Computed values

| crystal | symmetry | theory | result |
|---|---|---|---|
| Mg2La2Sb2O | I4/mmm | MACE-MPA-0 (machine-learned potential) | unit cell volume 334.4 Å³; number of formula units Z 2 |
| Ti₄ZrSiN₂ | P6̄m2 | HSE06 | volume of the unit cell (8 atoms) 107.7 Å³ |
| SrAu2Bi4 | Cmmm | r2SCAN+rVV10 | volume of the conventional unit cell 404.9 Å³; number of formula units Z 2 |
| NaSr₂AcTe₂Se₂ | P2/m | PBEsol | volume of the conventional unit cell 260.7 Å³; number of formula units Z 1 |
| γ′-gallium selenide | - | r2SCAN+rVV10 | cell volume (hexagonal axes) 295.2 Å³; number of formula units Z 6 |
| SnSi₂ | P3m1 | GFN1-xTB (tight binding) | unit-cell volume 151.2 Å³; number of atoms in the cell 6 |
| Ti4Ru8SnGe3 | Pm-3m | r2SCAN | cell volume V (16 atoms) 227.2 Å³ |
| SnSe | Pnma | HSE06+D3 | cell volume V 200.9 Å³; number of formula units Z 4 |
| LuAsO3 | R3m | r2SCAN+rVV10 | cell volume (hexagonal axes) 243.2 Å³; number of atoms in the cell 15 |
| Al₃Te₂Se₂ | C2/m | PET-OMat-S (machine-learned potential) | unit cell volume 337.5 Å³; number of atoms in the cell 14 |
| Zr₂GeSiO₈ | R3m | PBE | unit cell volume (hexagonal axes, 36 atoms) 896.8 Å³ |
| Hf₁₀Ta₂Be₄HgSi₈Te₄ | Cmmm | r2SCAN+rVV10 | conventional cell volume (58 atoms) 1100 Å³ |
| B2 RhY | Pm-3m | PET-OMAD-S (machine-learned potential) | volume of the unit cell 38.61 Å³; number of formula units Z 1 |
| FeCo2S4 | C2/m | PBEsol | volume of the unit cell (14 atoms) 181.6 Å³ |
| BaNiSTe | Pmm2 | PET-OMat-S (machine-learned potential) | unit cell volume (Z = 2) 210.0 Å³; volume per atom 26.25 Å³ |
| Au₂In₄Sb | I4mm | PBEsol | unit cell volume (Z = 2) 316.9 Å³; volume per atom 22.64 Å³ |